## La₂ScAlO₆ in No. 14
r2SCAN results
unit cell volume (20 atoms): 241.6 Å³

## Pb2SSe in P4mm
PET-OMAD-S (machine-learned potential) results
unit cell volume: 108.5 Å³
number of formula units Z: 1

## InGa₃NAs₃ in No. 8
PBEsol results
unit cell volume (Z = 2): 330.7 Å³
volume per atom: 20.67 Å³

## aluminum orthophosphate in No. 4
PBEsol results
unit cell volume (12 atoms): 189.6 Å³
volume per atom: 15.80 Å³

## Li₂CdNb₂O₇ in No. 139
PBE results
unit cell volume: 285.9 Å³
number of formula units Z: 2
volume per atom: 11.91 Å³

## PbGe₂SiTe₅ in No. 8
MACE-MPA-0 (machine-learned potential) results
unit cell volume: 562.8 Å³
number of formula units Z: 2

## ScInO₃ in No. 155
PBE results
unit cell volume (hexagonal axes, 30 atoms): 376.5 Å³

## In₂SeS₅ in No. 1
HSE06+D3(BJ) results
unit cell volume: 195.7 Å³
number of formula units Z: 1

## dichromium carbide in No. 70
PBEsol results
unit cell volume: 415.8 Å³
number of formula units Z: 16

## TiNbAl₂ in No. 123
PET-OMat-S (machine-learned potential) results
unit cell volume (Z = 1): 66.41 Å³
volume per atom: 16.60 Å³

## Li₆InN₃ in No. 2
r2SCANh results
unit cell volume: 192.4 Å³
number of formula units Z: 2
volume per atom: 9.620 Å³

## Y2Zr2O5Se2 in I4/mmm
r2SCAN results
unit cell volume: 383.5 Å³
number of atoms in the cell: 22

## Pb4SSe2Te in P4/mmm
GFN1-xTB (tight binding) results
unit cell volume: 211.2 Å³
number of formula units Z: 1

## thallous fluoride in No. 141
r2SCAN results
unit cell volume: 455.0 Å³
number of formula units Z: 8

## CdZnO2 in P3m1
PBE results
unit cell volume (4 atoms): 57.85 Å³

## ZrSbAs in No. 129
r2SCAN results
unit cell volume (Z = 2): 134.4 Å³

## NbCu₃ in No. 129
r2SCAN results
unit cell volume (Z = 2): 105.4 Å³

## HfSiC₂ in No. 186
PBE results
unit cell volume (8 atoms): 106.4 Å³
volume per atom: 13.30 Å³

## Mn2Sn4O9F2 in C2/m
PBE+U results
unit cell volume: 487.2 Å³
number of atoms in the cell: 34
volume per atom: 14.33 Å³

## Zr₈Co₂IrCu in No. 21
r2SCAN results
unit cell volume: 459.6 Å³
number of atoms in the cell: 24

## SnSiGe₂O₈ in No. 15
rigid-ion Morse (force field) results
unit cell volume: 466.7 Å³
number of formula units Z: 4

## Cu₂MgSiSe₃S in No. 8
r2SCANh results
unit cell volume (Z = 2): 336.3 Å³
volume per atom: 21.02 Å³

## DyLu₂Co₉ in No. 166
PBEsol results
unit cell volume (hexagonal axes): 486.0 Å³
number of formula units Z: 3

## Tm₃Ru₂Ge₃ in No. 63
r2SCAN results
unit cell volume: 616.3 Å³
number of atoms in the cell: 32